Simulation summary

| formula | space group | functional | remark | result |
|---|---|---|---|---|
| Zr3Ti3Ge2Si | P-62m | r2SCAN+SOC | - | conventional cell volume (9 atoms) 161.5 Å³; volume per atom 17.94 Å³ |
| half-Heusler MgPtSb | - | SevenNet-0 (machine-learned potential) | - | volume of the unit cell 256.6 Å³; number of atoms in the cell 12 |
| rhombohedral Nb<sub>3</sub>PdS<sub>6</sub> | R-3 | PET-OMAD-S (machine-learned potential) | - | volume of the unit cell (hexagonal axes) 527.5 Å³; number of formula units Z 3 |
| trigonal NiAs<sub>2</sub>S<sub>6</sub> | P-31m | DFT-PBE | - | unit cell volume 166.7 Å³; number of formula units Z 1 |
| orthorhombic Ca<sub>9</sub>In<sub>10</sub>Ge<sub>12</sub>O<sub>48</sub> | F222 | DFT-r2SCAN | - | unit cell volume 3966 Å³; number of atoms in the cell 316 |
| monoclinic BeCN<sub>2</sub> | Cc | DFT-r2SCAN | - | cell volume (Z = 12) 353.3 Å³ |
| hexagonal BaNi<sub>2</sub>P<sub>4</sub> | P6<sub>2</sub>22 | DFT-r2SCAN | - | unit cell volume (Z = 3) 367.7 Å³ |
| orthorhombic Y<sub>2</sub>Rh<sub>4</sub>Ge<sub>3</sub> | Cmce | DFT-r2SCAN | - | unit-cell volume (Z = 4) 609.5 Å³; volume per atom 16.93 Å³ |
| ilmenite CdSnO3 | R-3 | PET-OMat-S (machine-learned potential) | - | unit cell volume (hexagonal axes, 30 atoms) 408.5 Å³ |
| Zn3BeO4 | P-43m | r2SCAN+rVV10 | - | volume of the unit cell 82.32 Å³; number of formula units Z 1 |
| tetragonal ordered V<sub>2</sub>Se<sub>0.25</sub>S<sub>0.75</sub> | I4mm | rev-vdW-DF2 | - | conventional cell volume 349.7 Å³; number of atoms in the cell 24 |
| infinite-layer SrCuO<sub>2</sub> | P4/mmm | AM05 | - | volume of the conventional unit cell (4 atoms) 52.38 Å³ |
| cubic ZrCu<sub>4</sub>Ga | F-43m | DFT-HSE06 | - | cell volume 337.2 Å³; number of atoms in the cell 24 |
| orthorhombic BaPd | Pnma | DFT-PBEsol | - | unit-cell volume (8 atoms) 235.3 Å³ |
| tetragonal PbZrO<sub>2</sub>Se | P4/mmm | DFT-PBE | - | conventional cell volume 97.41 Å³; number of formula units Z 1 |
| rhombohedral CdHfO<sub>3</sub> | R-3 | vdW-DF3-opt1 | - | volume of the conventional unit cell (hexagonal axes, Z = 6) 393.2 Å³ |
| tetragonal CaAuRuSi<sub>2</sub> | I-4m2 | r2SCAN-L | - | volume of the conventional unit cell 174.8 Å³; number of atoms in the cell 10; volume per atom 17.48 Å³ |
| monoclinic AuAsP<sub>2</sub>S<sub>7</sub> | C2 | DFT-PBE | doubtful: it relaxed to a cell whose proportions differ from the given one's by over 8% | conventional cell volume (22 atoms) 602.5 Å³; volume per atom 27.39 Å³ |
| ZrZn | Pm-3m | DFT-r2SCAN | - | unit-cell volume (Z = 1) 36.70 Å³ |
| rhombohedral SmZnAsO | R-3m | DFT-HSE06 | - | cell volume V (hexagonal axes) 443.0 Å³; number of formula units Z 6 |
| cubic BAs | - | DFT-PBEsol | - | conventional cell volume 109.1 Å³; number of atoms in the cell 8 |
| orthorhombic Nb<sub>3</sub>B<sub>4</sub> | Immm | WC | - | unit-cell volume (14 atoms) 144.2 Å³ |
| CoPt2Pd | P4/mmm | DFT-r2SCAN | - | unit cell volume 56.86 Å³; number of atoms in the cell 4; volume per atom 14.21 Å³ |
| AlB2-type YB<sub>2</sub> | - | r2SCAN+D3 | - | cell volume 36.00 Å³; number of atoms in the cell 3 |